Computed values

r2SCAN shifted to the HSE06 gap gives ZnSbF5 (space group Cc) a refractive index in the long-wavelength limit of 1.62, a high-frequency dielectric constant ε∞ of 2.63, a 589 nm refractive index of 1.65, a Δn(λ → ∞) of 0.054, a birefringence Δn at 589 nm of 0.059 and an Abbe number of 35.

r2SCAN shifted to the HSE06 gap gives orthorhombic CaHoCuSe2S (space group Cmcm) a refractive index in the long-wavelength limit of 2.60, a high-frequency dielectric constant ε∞ of 6.77, a 589 nm refractive index of 2.81, a Δn(λ → ∞) of 0.045, a birefringence Δn at 589 nm of 0.050 and a direct-transition absorption onset at α = 1 × 10⁴ cm⁻¹ of 2.60 eV.

r2SCAN shifted to the HSE06 gap predicts that trigonal Ba3Pb2MgO6 (space group P-3m1) has a refractive index in the long-wavelength limit of 2.16, a high-frequency dielectric constant ε∞ of 4.65, a 589 nm refractive index of 2.26, a Δn(λ → ∞) of 0.005, a birefringence Δn at 589 nm of 0.022 and an Abbe number of 14.

r2SCAN+rVV10 shifted to the HSE06 gap gives hexagonal Rb6HgSe4 (space group P63mc) a refractive index in the long-wavelength limit of 2.04, a high-frequency dielectric constant ε∞ of 4.17, a 589 nm refractive index of 2.26, a Δn(λ → ∞) of 0.013, a birefringence Δn at 589 nm of 0.020 and a direct-transition absorption onset at α = 1 × 10⁴ cm⁻¹ of 2.26 eV.

r2SCAN+rVV10 shifted to the HSE06 gap gives orthorhombic K5HCl4 (space group Immm) a refractive index in the long-wavelength limit of 1.55, a high-frequency dielectric constant ε∞ of 2.41, a 589 nm refractive index of 1.57, a Δn(λ → ∞) of 0.003, a birefringence Δn at 589 nm of 0.004 and an Abbe number of 38.

r2SCAN shifted to the HSE06 gap gives monoclinic CeWO5 (space group C2/c) a refractive index in the long-wavelength limit of 2.36, a high-frequency dielectric constant ε∞ of 5.55, a 589 nm refractive index of 2.50, a Δn(λ → ∞) of 0.331, a birefringence Δn at 589 nm of 0.389 and an Abbe number of 12.

r2SCAN shifted to the HSE06 gap gives orthorhombic LaV2O6(IO3) (space group Pbcm) a refractive index in the long-wavelength limit of 2.07, a high-frequency dielectric constant ε∞ of 4.30, a 589 nm refractive index of 2.14, a Δn(λ → ∞) of 0.074, a birefringence Δn at 589 nm of 0.076 and an Abbe number of 22.

r2SCAN shifted to the HSE06 gap predicts that cubic rubidium aluminate (RbAlO2) (space group Fd-3m) has a refractive index in the long-wavelength limit of 1.61, a high-frequency dielectric constant ε∞ of 2.60, a 589 nm refractive index of 1.63, an Abbe number of 56, a direct-transition absorption onset at α = 1 × 10⁴ cm⁻¹ of 6.39 eV and a theoretical E_onset − Eg of 1.30 eV.